Calculated properties

formula, space group, functional, result
InNi2Fe2, R-3m, DFT (PBEsol), volume of the conventional unit cell (hexagonal axes) 188.6 Å³; number of atoms in the cell 15; volume per atom 12.57 Å³
Cs3Fr3H2F4, C2/m, DFT (PBEsol), unit-cell volume 684.2 Å³; number of atoms in the cell 24; volume per atom 28.51 Å³